r²SCAN+SOC gives Ni2PtAl (P4/mmm) a Pt orbital moment for magnetization along the c axis of 0.020 μ_B and a μ_orb of Pt (spins ∥ a) of 0.036 μ_B.

r²SCAN+SOC predicts that Rh2NiSb (P4/mmm) has a Ni orbital moment for magnetization along the c axis of 0.029 μ_B.

r²SCAN+SOC gives orthorhombic vanadium chromium silicide V₂Cr₃Si₃ (Ibam) an orbital magnetic moment of vanadium with spins along the b axis of -0.005 μ_B and a μ_orb of V (spins ∥ a) of -0.006 μ_B.

r²SCAN+SOC predicts that trigonal lithium actinium manganese oxide LiAc₃Mn₂O₉ (P3̄m1) has a Mn orbital moment for magnetization along the c axis of -0.009 μ_B and a μ_orb of Mn (spins ∥ a) of -0.008 μ_B.

r²SCAN+SOC predicts that tetragonal Mn-Ni-Ru-Zn compound MnNiRuZn (P4mm) has a Mn orbital moment for magnetization along the c axis of 0.029 μ_B, a Ni orbital moment for magnetization along the c axis of 0.036 μ_B and a μ_orb of Ni (spins ∥ a) of 0.033 μ_B.

r²SCAN+SOC gives Ca2LaNi8Pt (R-3m) a La orbital moment for magnetization along the c axis of -0.003 μ_B, a Pt orbital moment for magnetization along the c axis of 0.012 μ_B and a μ_orb of Pt (spins ∥ a) of 0.018 μ_B.

r²SCAN+SOC predicts that cubic V-Ir-Al compound V₃Ir₄Al₈ (Pm3̄m) has a μ_orb of V (spins ∥ a) of 0.028 μ_B.

r²SCAN+SOC predicts that orthorhombic vanadium manganese germanide VMnGe (Pnma) has a μ_orb of V (spins ∥ a) of -0.025 μ_B and an orbital magnetic moment of vanadium with spins along the b axis of -0.020 μ_B.